Simulation summary

NiBi (space group Cmcm); DFT-r2SCAN; Bi quadrupolar coupling constant C$_{Q}$ (absolute value) 124 MHz; position of the highest-frequency peak in the bismuth NQR spectrum 20.6 MHz
Heusler AlCo$_{2}$Nb (space group Fm$\bar{3}$m), substitutional Mo on the Nb site, 1 in 8; MACE-MPA-0 (machine-learned potential); ΔE$_{sub}$ 0.77 eV
Pd$_{6}$Ca$_{8}$Sr (space group R$\bar{3}$); DFT-r2SCAN; D(E$_{F}$) 0.41 per eV per atom
Ta$_{2}$BiK$_{3}$O$_{9}$ (space group P$\bar{3}$m1); DFT-r2SCAN; hull distance 22 meV atom⁻¹; cohesion energy 5.45 eV atom⁻¹; calculated density 6.97 g/cm^3; DFT+SOC formation energy -2.325 eV atom⁻¹
YNbPt2Sn2 (space group Pmn21); DFT-r2SCAN; shear modulus μ 61.4 GPa; Young's modulus 159 GPa; Poisson coefficient 0.30; calculated density 10.2 g/cm^3; K 131 GPa; A$_{U}$ 0.03
calcite-type FeBO3 (space group R-3c), neutral B vacancy, 40-atom cell; LDA+U; total spin moment m$_{s}$ of the cell 3 μB; maximum site-projected spin moment 4.219 μB
Na$_{3}$Al$_{2}$P$_{2}$O$_{8}$F$_{3}$ (space group Cmc2$_{1}$); DFT-r2SCAN; formation enthalpy -2.94 eV atom⁻¹
Co$_{2}$ZnF$_{6}$ (space group P$\bar{3}$1m); r²SCAN+U; K$_{0}$ 110 GPa
Mn$_{2}$CuRbCl$_{8}$ (space group P$\bar{3}$); r²SCAN+U+rVV10; ⟨q$_{Bader}$⟩(Rb) 0.88 e; ⟨q$_{Bader}$⟩(Cu) 1.10 e; ⟨q$_{Bader}$⟩(Mn) 1.44 e; ⟨q$_{Bader}$⟩(Cl) -0.61 e
Ti$_{5}$C$_{3}$As$_{2}$ (space group R$\bar{3}$m); DFT-r2SCAN; worst-axis ρ$_{0λ}$ 15.1 ×10⁻¹⁶ Ω m²
MgKRbH$_{4}$ (space group I4mm); HSE06+BSE; E$_{B}$ of the lowest-lying direct exciton 0.625 eV; lowest bright exciton energy 4.197 eV; n$_{BSE}$(589 nm) 2.038
AsSbS glass (atomic ratio As:Sb:S = 29:33:38); r²SCAN+rVV10 (remark: a learned potential made the glass); high-frequency dielectric constant 11.5; ε$_{s}$ 23.7
hexagonal gallium mononitride, F–vacancy defect pair (F$_{i}$–V$_{Ga}$); DFT-r2SCAN (remark: v_Ga–F_i(-4) may not be converged; v_Ga–F_i can rearrange into a lower defect); metastable (3−/4−) thermodynamic transition level above the valence band edge 2.45 eV
LaNi4Zn2 (space group I4/mmm); PET-OMat-S (machine-learned potential); lowest ω$_{opt}$(Γ) (< 0 if imaginary) 78.24 cm^-1
MgSb$_{2}$Te$_{4}$ (space group R$\bar{3}$m); r²SCAN and r²SCAN+rVV10; highest longitudinal-optic (LO) polar mode frequency 242 cm^-1
tetragonal CsAuI3 perovskite (space group I4/mmm), (101) surface, ending in half a plane of Au over I; r²SCAN+rVV10; theoretical surface bandgap E$_{g}$ 0.54 eV